Ba$_3$N$_2$O$_{12}$Si$_6$ (#147), at a temperature of 600 K | r2SCAN | lattice thermal conductivity within one 100 nm grain (a) 2.2 W/(m K) | lattice thermal conductivity within one 100 nm grain (b) 2.2 W/(m K) | lattice thermal conductivity within one 100 nm grain (c) 1.0 W/(m K)
InNaO$_8$W$_2$ (#13), at a temperature of 600 K | r2SCAN | lattice thermal conductivity within one 100 nm grain (a) 1.1 W/(m K) | lattice thermal conductivity within one 100 nm grain (b) 1.4 W/(m K) | lattice thermal conductivity within one 100 nm grain (c) 2.6 W/(m K)
CuF$_6$GaRb (#5), at a temperature of 300 K | r2SCAN | lattice thermal conductivity within one 100 nm grain (a) 1.3 W/(m K) | lattice thermal conductivity within one 100 nm grain (b) 1.4 W/(m K) | lattice thermal conductivity within one 100 nm grain (c) 0.71 W/(m K)
B$_2$Ge$_2$O$_5$ (#1), at a temperature of 300 K | r2SCAN | lattice thermal conductivity within one 100 nm grain (a) 1.6 W/(m K) | lattice thermal conductivity within one 100 nm grain (b) 1.3 W/(m K) | lattice thermal conductivity within one 100 nm grain (c) 2.6 W/(m K)
CsKNaSb (#164), at a temperature of 300 K | r2SCAN+rVV10 | lattice thermal conductivity within one 100 nm grain (a) 0.66 W/(m K) | lattice thermal conductivity within one 100 nm grain (b) 0.66 W/(m K) | lattice thermal conductivity within one 100 nm grain (c) 0.43 W/(m K)
AgNiFeF6 (P-31c), at 300 K | r2SCAN+U | lattice thermal conductivity within one 100 nm grain (a) 2.1 W/(m K) | lattice thermal conductivity within one 100 nm grain (b) 2.1 W/(m K) | lattice thermal conductivity within one 100 nm grain (c) 0.97 W/(m K)
DyBi2O4Br (P4/mmm), at 300 K | r2SCAN | lattice thermal conductivity within one 100 nm grain (a) 6.9 W/(m K) | lattice thermal conductivity within one 100 nm grain (b) 6.9 W/(m K) | lattice thermal conductivity within one 100 nm grain (c) 0.84 W/(m K)
K3Ho(PO4)2 (P21/m), at 300 K | r2SCAN | lattice thermal conductivity within one 100 nm grain (a) 0.93 W/(m K) | lattice thermal conductivity within one 100 nm grain (b) 1.5 W/(m K) | lattice thermal conductivity within one 100 nm grain (c) 1.3 W/(m K)
Ba$_3$P$_{14}$ (#14), at a temperature of 300 K | r2SCAN | lattice thermal conductivity within one 100 nm grain (a) 0.70 W/(m K) | lattice thermal conductivity within one 100 nm grain (b) 0.53 W/(m K) | lattice thermal conductivity within one 100 nm grain (c) 0.58 W/(m K)
AsGe$_2$P$_3$Zn$_2$ (#5), at a temperature of 600 K | r2SCAN | lattice thermal conductivity within one 100 nm grain (a) 5.3 W/(m K) | lattice thermal conductivity within one 100 nm grain (b) 5.3 W/(m K) | lattice thermal conductivity within one 100 nm grain (c) 5.7 W/(m K)
Ca$_5$S$_6$Sn (#12), at a temperature of 600 K | r2SCAN | lattice thermal conductivity within one 100 nm grain (a) 2.0 W/(m K) | lattice thermal conductivity within one 100 nm grain (b) 1.9 W/(m K) | lattice thermal conductivity within one 100 nm grain (c) 2.0 W/(m K)
O$_6$Si$_2$Sn (#15), at a temperature of 600 K | r2SCAN | lattice thermal conductivity within one 100 nm grain (a) 3.7 W/(m K) | lattice thermal conductivity within one 100 nm grain (b) 3.7 W/(m K) | lattice thermal conductivity within one 100 nm grain (c) 6.3 W/(m K)
Ca$_2$CrNbO$_6$ (#14), at a temperature of 600 K | r2SCAN+U | lattice thermal conductivity within one 100 nm grain (a) 3.2 W/(m K) | lattice thermal conductivity within one 100 nm grain (b) 3.0 W/(m K) | lattice thermal conductivity within one 100 nm grain (c) 3.2 W/(m K)
scheelite-type O$_4$PYb, at a temperature of 600 K | r2SCAN | lattice thermal conductivity within one 100 nm grain (a) 3.1 W/(m K) | lattice thermal conductivity within one 100 nm grain (b) 3.1 W/(m K) | lattice thermal conductivity within one 100 nm grain (c) 2.1 W/(m K)
Ca$_2$O$_8$Pt$_3$ (#166), at a temperature of 300 K | r2SCAN | lattice thermal conductivity within one 100 nm grain (a) 15 W/(m K) | lattice thermal conductivity within one 100 nm grain (b) 15 W/(m K) | lattice thermal conductivity within one 100 nm grain (c) 6.3 W/(m K)
Mg$_3$MnS$_4$ (#13), at a temperature of 600 K | r2SCAN | lattice thermal conductivity within one 100 nm grain (a) 2.1 W/(m K) | lattice thermal conductivity within one 100 nm grain (b) 2.1 W/(m K) | lattice thermal conductivity within one 100 nm grain (c) 2.2 W/(m K)